Calculated properties

Formula  Symmetry  Functional  Result
ScMo2O7F  P2/c  r²SCAN + SOC  valence spin splitting 0.00 meV; valence spin splitting coefficient α 0.00 eV Å; conduction spin splitting 0.00 meV; conduction spin splitting coefficient α 0.00 eV Å
Cs2AuBr5  I4mm  r²SCAN + SOC  valence spin splitting 8 meV; valence spin splitting coefficient α 0.09 eV Å; conduction spin splitting 13 meV
KLiS  P4/nmm  r²SCAN + SOC  valence spin splitting 0.00 meV; valence spin splitting coefficient α 0.00 eV Å; conduction spin splitting 0.00 meV; conduction spin splitting coefficient α 0.00 eV Å
Pb4(BO3)2(SO4)  P21/c  r²SCAN + SOC  valence spin splitting 0.00 meV; valence spin splitting coefficient α 0.00 eV Å; conduction spin splitting 0.00 meV; conduction spin splitting coefficient α 0.00 eV Å
Rb2SeO4  Pnma  r²SCAN + SOC  valence spin splitting 0.00 meV; valence spin splitting coefficient α 0.00 eV Å; conduction spin splitting 0.00 meV; conduction spin splitting coefficient α 0.00 eV Å
β-Bi2O3  -  r²SCAN + SOC  valence spin splitting 8 meV; valence spin splitting coefficient α 0.13 eV Å; conduction spin splitting 11 meV; conduction spin splitting coefficient α 0.34 eV Å
Li2CrPoO6  R3  r²SCAN + SOC  valence spin splitting 33 meV; conduction spin splitting 94 meV
La2MgO4  Cmce  r²SCAN + SOC  valence spin splitting 0.00 meV; valence spin splitting coefficient α 0.00 eV Å; conduction spin splitting 0.00 meV; conduction spin splitting coefficient α 0.00 eV Å